When P on As's site in Cd2Sn2AsP3 (C2) (in the growth that favours it most) is calculated with r2SCAN+rVV10 with HSE06 band edges, the energy of formation for net charge +2 with the electron chemical potential at the VBM is 0.98 eV and the energy of formation for net charge 0 with the electron chemical potential at the VBM is 0.01 eV. When Hf$_{2}$Sc$_{2}$N$_{3}$ (C2/m, monoclinic) is calculated with r2SCAN+rVV10, the elongation of the Wulff polyhedron is 1.02, the Wulff shape flatness is 1.09, the largest {hkl} Wulff area fraction is 61.4 %, the average surface energy of the equilibrium crystal shape is 1.89 J/m^2, the energy of formation of a 5 nm nanocrystal is -1.643 eV atom⁻¹ and the sphericity of the equilibrium crystal shape is 0.84. We ran r2SCAN meta-GGA on Nb$_{15}$MnLaBa$_{7}$O$_{48}$ (P1, triclinic) and found that its density ρ is 5.51 g/cc and its energy above the lowest-energy combination of other phases is 18 meV atom⁻¹. We ran r2SCAN meta-GGA on Ni$_{2}$FeBa$_{2}$N$_{2}$ (Cmce, orthorhombic) and found that its per-atom electron population of the occupied Ba(5p) states is 6.0, its barycentre of the filled part of the Ba 5p band referenced to the Fermi energy is -13.92 eV, its per-atom electron population of the occupied Fe(3d) states is 6.5, its barycentre of the filled part of the Fe 3d band referenced to the Fermi energy is -2.87 eV, its per-atom electron population of the occupied Ni(3d) states is 8.7 and its barycentre of the filled part of the Ni 3d band referenced to the Fermi energy is -2.12 eV. We ran r2SCAN meta-GGA on CaNiPd2Ga4 (R-3m) and found that its color coordinate L* is 77, its a* coordinate in CIELAB color space is -1, its CIELAB b* is 4 and its C* (CIELAB color) is 4. When n-type conduction in RbAlN$_{4}$H$_{8}$ (P4/n, tetragonal) is calculated with r2SCAN with spin–orbit coupling, the thermoelectric power at 300 K and a carrier density of 1e+18 cm⁻³ is -384 uV/K, the thermoelectric power at 300 K and a carrier density of 1e+19 cm⁻³ is -196 uV/K and the thermoelectric power at 300 K and a carrier density of 1e+20 cm⁻³ is -60 uV/K. When the ordered Hg$_{0.5}$Cd$_{0.5}$Se (101) surface (I$\bar{4}$2d, tetragonal) (half a layer of Se termination above Hg, Se and Cd, from the bulk band edges) is calculated with r2SCAN+rVV10, the surface electron affinity (EA) is 5.8 eV. We ran r2SCAN meta-GGA on GaNa$_{3}$P$_{2}$ (Ibam, orthorhombic) and found that its K$_{0}$ is 27 GPa. We ran r2SCAN+rVV10 on Al$_{4}$SrTe$_{7}$ (Pmn2$_{1}$, orthorhombic) and found that its Pugh's ratio B/G is 2.06, its longitudinal wave speed c$_{L}$ is 2.59 km/s, its shear wave velocity is 1.41 km/s, its mean sound speed is 1.57 km/s, its characteristic Debye temperature Θ is 144 K and its κ$_{ph}$,min is 0.29 W/m·K. We ran HSE06 hybrid DFT on Ag$_{2}$GeS$_{3}$ (Cc, monoclinic) and found that its electronic contribution to the dielectric constant is 6.38, its optical index n is 2.53, its birefringence magnitude is 0.088, its sub-gap reflectivity R is 0.187 and its optical polarizability is 20.4 Å³ per formula unit. When SrDyAlO4 (I4mm) is calculated with r2SCAN meta-GGA (remark: 4f moments left out), the total magnetic moment per atom is 0.0 μB/atom. We ran r2SCAN meta-GGA on magnesium substituting for silicon adjacent to the potassium interstitial in alpha-quartz silicon dioxide (remark: the host may rearrange around Mg_Si–K_i(+1); Mg_Si–K_i(+1) may not be converged) and found that its charge-state transition level (+1/0) referenced to the VBM is 1.02 eV. We ran r2SCAN shifted to the HSE06 gap on KAmN$_{4}$H$_{8}$ (C2/c, monoclinic) and found that its refractive index n for 589 nm light polarised nearly normal to the b–c plane is 1.66, its index of refraction along b at a wavelength of 589 nm is 1.75 and its principal index of refraction at λ = 589 nm with vibration direction 10° from c is 1.86. When Y$_{2}$SiCl$_{2}$ (P$\bar{3}$m1, trigonal) is calculated with r2SCAN+rVV10 shifted to the HSE06 gap, the long-wavelength limit of the optical refractive index n$_{∞}$ is 3.61, the electronic contribution to the dielectric constant is 13.1, the long-wavelength Δn is 1.345, the birefringence Δn at 589 nm is 1.849 and the direct optical absorption onset E$_{onset}$ at 1 μm⁻¹ is 0.82 eV. When barium perchlorate (Ba(ClO$_{4}$)$_{2}$) (Fddd, orthorhombic) is calculated with DD-RSH-CAM with spin-orbit coupling, the calculated band gap E$_{g}$ is 11.2 eV. When PbCs$_{2}$Br$_{2}$Cl$_{4}$ (I4/mmm, tetragonal) is calculated with r2SCAN+rVV10, the E above hull is 8 meV atom⁻¹, the cohesive energy of the solid is 2.99 eV atom⁻¹, the density ρ is 4.39 g/cc and the spin-orbit-corrected formation energy per atom is -1.539 eV atom⁻¹. When ReMoV$_{2}$ (Fm$\bar{3}$m, cubic) is calculated with r2SCAN meta-GGA, the total magnetic moment per atom is 0.0 μB/atom. When the Ir$_{2}$CuO$_{6}$ (100) surface (P4$_{2}$/mnm, tetragonal) (3 O termination above CuIr$_{2}$) is calculated with r2SCAN meta-GGA, the half the trace of the surface stress tensor (tensile positive) is 1.8 N/m. We ran r2SCAN meta-GGA on La$_{5}$Si$_{2}$BO$_{13}$ (Pm, monoclinic) and found that its formation energy is -3.5 eV atom⁻¹. When Ce(SO$_{4}$)$_{2}$·4H$_{2}$O (Fddd, orthorhombic) is calculated with r2SCAN+rVV10, the elastic tensor component C$_{44}$ is 17.0 GPa, the elastic tensor component C$_{55}$ is 4.7 GPa and the elastic tensor component C$_{66}$ is 29.9 GPa. We ran r2SCAN meta-GGA on Ga$_{3}$PdLa$_{2}$ (Fmmm, orthorhombic) and found that its real part of the dielectric function at 633 nm is 0.54 and its absorptive part ε$_{2}$ of the complex permittivity for 633 nm light is 13. When Ga$_{6}$Al$_{5}$ScLa$_{3}$ (F222, orthorhombic) is calculated with DFT (PBEsol), the density ρ is 5.508 g/cc, the average nearest-neighbor distance is 2.700 Å, the a-axis lattice constant is 6.030 Å, the b-axis lattice constant is 11.14 Å, the unit cell dimension c is 18.22 Å and the average distance from the Al site to its 8 nearest neighbors is 2.827 Å. We ran r2SCAN+rVV10 on a SrO$_{2}$(001)/SnO$_{2}$(100) stack and found that its ideal work of separation is 0.367 J/m^2, its shortest nearest-neighbour distance across the interface is 2.53 Å and its interfacial dipole is -1.03 eV. When AlScCa$_{2}$S$_{5}$ (Cmc2$_{1}$, orthorhombic) (at a temperature of 600 K) is calculated with r2SCAN meta-GGA, the lattice contribution to the thermal conductivity is 1.2 W/m·K, the lattice contribution to thermal conductivity in the isotopically pure limit is 1.2 W/m·K, the lattice thermal conductivity at a crystallite size of 100 nm is 1.1 W/m·K, the thermal diffusivity of the lattice is 0.61 mm²/s, the heat capacity at constant volume (C$_{v}$) is 1.91 MJ/(m³ K) and the heat-capacity-weighted anharmonic phonon linewidth as a percentage of frequency is 4.9.